Bi3OS3 in P6_3/m by r2SCAN+rVV10 => total spin moment 0.00 μB/formula unit
CaPPd3 in P4/nmm by r²SCAN => total spin moment 0.00 μB/formula unit
Ni8Cu3Ga4Sn2Ge2 in R-3m by r²SCAN => total spin moment 0.00 μB/formula unit
InS (indium monosulfide) in Pnnm by PBE => total spin moment 0.00 μB/formula unit
In15P8Sb8V in C2 by r2SCAN+rVV10 => total spin moment 0.00 μB/formula unit
ReCl4 in P2/c by r2SCAN+rVV10 => total spin moment 0.00 μB/formula unit
O6ReRhSr2 in R-3 by mBEEF (remark: another spin order may be lower) => total spin moment 1.99 μB/formula unit
As2BaMnO2PbZn2 in I4mm by WC (remark: another spin order may be lower) => total spin moment 4.84 μB/formula unit
PtRh5 in Cmmm by r²SCAN => total spin moment 0.00 μB/formula unit
BaMnSb2 in I4/mmm by LDA => total spin moment 0.00 μB/formula unit
B6Co21Ga2 in Fm-3m by BEEF-vdW => total spin moment 21.88 μB/formula unit
CoCuO4 in I4_1md by HSE06 (remark: another spin order may be lower) => total spin moment 2.00 μB/formula unit
GdAu4In in F-43m by r²SCAN (remark: the magnetic order is undecided) => total spin moment 0.00 μB/formula unit
B4LiMg2 in R-3m by rev-vdW-DF2 => total spin moment 0.00 μB/formula unit
BaSrRu2Te2O12 in C2 by LDA (remark: another spin order may be lower) => total spin moment 4.00 μB/formula unit
NiSi3P4 in I-42m by r²SCAN => total spin moment 0.00 μB/formula unit